Computed values

r2SCAN+rVV10 predicts that Sr6Te3Se2S (space group C2/m) has a rms displacement at 298 K (Sr, a) of 0.102 Å, a rms displacement at 298 K (Sr, b) of 0.101 Å, a rms displacement at 298 K (Sr, c) of 0.102 Å, a rms displacement at 298 K (Te, a) of 0.098 Å, a rms displacement at 298 K (Te, b) of 0.100 Å and a rms displacement at 298 K (Te, c) of 0.098 Å.
DFT (r2SCAN) predicts that TbBi2O4Br (space group P4/mmm) has a rms displacement at 298 K (Tb, c) of 0.088 Å, a rms displacement at 298 K (Tb, perpendicular to c) of 0.069 Å, a rms displacement at 298 K (Bi, c) of 0.077 Å, a rms displacement at 298 K (Bi, perpendicular to c) of 0.074 Å, a rms displacement at 298 K (O, c) of 0.095 Å and a rms displacement at 298 K (O, perpendicular to c) of 0.079 Å.
DFT (r2SCAN) gives Ba2Cu3O5 (space group No. 65) a rms displacement at 298 K (O, a) of 0.082 Å, a rms displacement at 298 K (O, b) of 0.075 Å and a rms displacement at 298 K (O, c) of 0.121 Å.
DFT (r2SCAN) gives BeSiAsP (space group No. 24) a rms displacement at 298 K (As, a) of 0.072 Å, a rms displacement at 298 K (As, b) of 0.073 Å, a rms displacement at 298 K (As, c) of 0.073 Å, a rms displacement at 298 K (P, a) of 0.074 Å, a rms displacement at 298 K (P, b) of 0.074 Å and a rms displacement at 298 K (P, c) of 0.074 Å.
r2SCAN+rVV10 gives ZrP2S7 (space group Fddd) a rms displacement at 298 K (Zr, a) of 0.107 Å, a rms displacement at 298 K (Zr, b) of 0.099 Å, a rms displacement at 298 K (Zr, c) of 0.088 Å, a rms displacement at 298 K (P, a) of 0.120 Å, a rms displacement at 298 K (P, b) of 0.106 Å and a rms displacement at 298 K (P, c) of 0.088 Å.
r2SCAN+rVV10 predicts that MnPSe3 (space group No. 12) has a rms displacement at 298 K (Se, a) of 0.107 Å, a rms displacement at 298 K (Se, b) of 0.106 Å and a rms displacement at 298 K (Se, c) of 0.129 Å.
DFT (r2SCAN) predicts that MgAuO2 (space group No. 65) has a rms displacement at 298 K (Mg, a) of 0.080 Å, a rms displacement at 298 K (Mg, b) of 0.083 Å, a rms displacement at 298 K (Mg, c) of 0.085 Å, a rms displacement at 298 K (Au, a) of 0.064 Å, a rms displacement at 298 K (Au, b) of 0.062 Å and a rms displacement at 298 K (Au, c) of 0.073 Å.
DFT (r2SCAN) gives Ti6C2N (space group No. 136) a rms displacement at 298 K (Ti, c) of 0.057 Å, a rms displacement at 298 K (Ti, perpendicular to c) of 0.061 Å, a rms displacement at 298 K (C, c) of 0.060 Å, a rms displacement at 298 K (C, perpendicular to c) of 0.066 Å, a rms displacement at 298 K (N, c) of 0.059 Å and a rms displacement at 298 K (N, perpendicular to c) of 0.063 Å.
DFT (r2SCAN) gives SmMg2H7 (space group No. 92) a rms displacement at 298 K (Sm, c) of 0.091 Å, a rms displacement at 298 K (Sm, perpendicular to c) of 0.082 Å, a rms displacement at 298 K (Mg, c) of 0.098 Å, a rms displacement at 298 K (Mg, perpendicular to c) of 0.090 Å, a rms displacement at 298 K (H, c) of 0.154 Å and a rms displacement at 298 K (H, perpendicular to c) of 0.150 Å.
DFT (r2SCAN) gives Ag2Zn(CO3)2 (space group R-3) a rms displacement at 298 K (Ag, c) of 0.144 Å, a rms displacement at 298 K (Ag, perpendicular to c) of 0.123 Å, a rms displacement at 298 K (Zn, c) of 0.116 Å, a rms displacement at 298 K (Zn, perpendicular to c) of 0.100 Å, a rms displacement at 298 K (C, c) of 0.122 Å and a rms displacement at 298 K (C, perpendicular to c) of 0.098 Å.
DFT (r2SCAN) predicts that Ba2YAlO5 (space group No. 14) has a rms displacement at 298 K (Ba, a) of 0.085 Å, a rms displacement at 298 K (Ba, b) of 0.099 Å, a rms displacement at 298 K (Ba, c) of 0.093 Å, a rms displacement at 298 K (Y, a) of 0.081 Å, a rms displacement at 298 K (Y, b) of 0.062 Å and a rms displacement at 298 K (Y, c) of 0.069 Å.
r2SCAN+U gives Ca3Mn2Si3O12 (space group No. 88) a rms displacement at 298 K (O, c) of 0.077 Å and a rms displacement at 298 K (O, perpendicular to c) of 0.080 Å.
DFT (r2SCAN) predicts that Ca2Mg5Si8O22F2 (space group No. 12) has a rms displacement at 298 K (Si, a) of 0.064 Å, a rms displacement at 298 K (Si, b) of 0.064 Å, a rms displacement at 298 K (Si, c) of 0.060 Å, a rms displacement at 298 K (O, a) of 0.077 Å, a rms displacement at 298 K (O, b) of 0.081 Å and a rms displacement at 298 K (O, c) of 0.079 Å.
DFT (r2SCAN) predicts that Ho2ZnS4 (space group No. 62) has a rms displacement at 298 K (Ho, a) of 0.094 Å, a rms displacement at 298 K (Ho, b) of 0.091 Å, a rms displacement at 298 K (Ho, c) of 0.097 Å, a rms displacement at 298 K (Zn, a) of 0.122 Å, a rms displacement at 298 K (Zn, b) of 0.121 Å and a rms displacement at 298 K (Zn, c) of 0.087 Å.
DFT (r2SCAN) predicts that DyNbO4 (space group No. 15) has a rms displacement at 298 K (O, a) of 0.083 Å, a rms displacement at 298 K (O, b) of 0.080 Å and a rms displacement at 298 K (O, c) of 0.083 Å.
r2SCAN+rVV10 gives AlSe (space group No. 187) a rms displacement at 298 K (Al, c) of 0.119 Å, a rms displacement at 298 K (Al, perpendicular to c) of 0.115 Å, a rms displacement at 298 K (Se, c) of 0.136 Å and a rms displacement at 298 K (Se, perpendicular to c) of 0.102 Å.
r2SCAN+rVV10 gives AgInP2Se6 (space group No. 163) a rms displacement at 298 K (Se, c) of 0.142 Å and a rms displacement at 298 K (Se, perpendicular to c) of 0.119 Å.
r2SCAN+U predicts that Ga2VMoO6 (space group C2/c) has a rms displacement at 298 K (Mo, a) of 0.065 Å, a rms displacement at 298 K (Mo, b) of 0.064 Å, a rms displacement at 298 K (Mo, c) of 0.068 Å, a rms displacement at 298 K (O, a) of 0.086 Å, a rms displacement at 298 K (O, b) of 0.086 Å and a rms displacement at 298 K (O, c) of 0.082 Å.
DFT (r2SCAN) gives SrCaTi2O6 (space group No. 26) a rms displacement at 298 K (Sr, a) of 0.079 Å, a rms displacement at 298 K (Sr, b) of 0.078 Å, a rms displacement at 298 K (Sr, c) of 0.082 Å, a rms displacement at 298 K (Ca, a) of 0.092 Å, a rms displacement at 298 K (Ca, b) of 0.092 Å and a rms displacement at 298 K (Ca, c) of 0.091 Å.
DFT (r2SCAN) predicts that FeCo6Al5 (space group No. 65) has a rms displacement at 298 K (Al, a) of 0.063 Å, a rms displacement at 298 K (Al, b) of 0.064 Å and a rms displacement at 298 K (Al, c) of 0.062 Å.
DFT (r2SCAN) gives Ca2CuAlO5 (space group Ima2) a rms displacement at 298 K (Ca, a) of 0.071 Å, a rms displacement at 298 K (Ca, b) of 0.077 Å, a rms displacement at 298 K (Ca, c) of 0.088 Å, a rms displacement at 298 K (Cu, a) of 0.075 Å, a rms displacement at 298 K (Cu, b) of 0.056 Å and a rms displacement at 298 K (Cu, c) of 0.055 Å.
r2SCAN+rVV10 gives Ba4In2Te2S5 (space group P4/mbm) a rms displacement at 298 K (Ba, c) of 0.106 Å, a rms displacement at 298 K (Ba, perpendicular to c) of 0.107 Å, a rms displacement at 298 K (In, c) of 0.089 Å, a rms displacement at 298 K (In, perpendicular to c) of 0.112 Å, a rms displacement at 298 K (Te, c) of 0.110 Å and a rms displacement at 298 K (Te, perpendicular to c) of 0.112 Å.
DFT (r2SCAN) gives PbB2O3F2 (space group P31m) a rms displacement at 298 K (F, c) of 0.085 Å and a rms displacement at 298 K (F, perpendicular to c) of 0.094 Å.
r2SCAN+rVV10 gives C6H8MnO4S2 (space group P21212) a rms displacement at 298 K (Mn, a) of 0.137 Å, a rms displacement at 298 K (Mn, b) of 0.105 Å, a rms displacement at 298 K (Mn, c) of 0.115 Å, a rms displacement at 298 K (H, a) of 0.225 Å, a rms displacement at 298 K (H, b) of 0.197 Å and a rms displacement at 298 K (H, c) of 0.198 Å.